With r²SCAN+rVV10, we obtain for LaAgTe2 (space group Amm2) a valence-band separation E_v1 − E_v2 of 0.25 eV. With DFT (r2SCAN), we obtain for Co2ZnSn (space group Fm-3m) a Co-projected spin moment magnitude from a calculation with spin-orbit coupling of 0.91 Bohr magnetons. With DFT (r2SCAN), we obtain for CaLa2O4 (space group Pnma) a valence-band separation E_v1 − E_v2 of 0.00 eV. With DFT (r2SCAN), we obtain for the (111) surface of Ir2Al9 (space group P21/c) (ending in Al over Al and 2 Al) a shift of the outer Al atoms toward the vacuum, relative to the slab midplane of -0.07 angstrom. With r²SCAN + spin-orbit coupling, we obtain for layered hexagonal MgMoN2 (remark: The undoped crystal's own electrons and holes change the coefficient by 10 μV/K or more up to 10¹⁸ per cm³ at 900 K, and the second set's often at heavier doping and lower temperature too. Those values hang on the gap, and on giving electrons and holes the same relaxation time. r2SCAN usually makes a gap too narrow. HSE06 gives these bands a gap of 1.24 eV) an intrinsic electrical conductivity divided by the relaxation time at 600 K of 0.0028 ×10¹⁸ per Ω m s and an intrinsic electrical conductivity divided by the relaxation time at 900 K of 0.069 ×10¹⁸ per Ω m s. With DFT (r2SCAN), we obtain for Zr5C4N (space group R-3m) (remark: metallic, and in good metals electrons carry most of the heat) a carrier thermal conductivity at room temperature according to the Wiedemann–Franz law of 35 W/(m·K), a B/G ratio of 1.32, a longitudinal wave speed c_L of 8.43 km s⁻¹, a shear sound velocity of 5.18 km s⁻¹, a mean sound velocity v_m of 5.71 km s⁻¹, a θ_Debye of 725 K and a lower limit of lattice thermal conductivity of 1.9 W/(m·K). With r²SCAN+rVV10 shifted to the HSE06 gap, we obtain for MgZnPo2 (space group I-42d) a calculated E_onset − E_g of 0.06 eV, an energy at which direct absorption first reaches 10 per micrometre of 2.58 eV, an optical absorption coefficient for vertical transitions at a wavelength of 589 nm of 5.9 per μm and an ideal solar conversion efficiency of a 0.5 micron thick PV cell without phonon-assisted absorption of 30.7 %. With HSE12s, we obtain for anti-ThCr2Si2-type Gd2BiO2 (ε_biax = +2% in the (001) plane) a net magnetization of 2.8 μ_B/atom.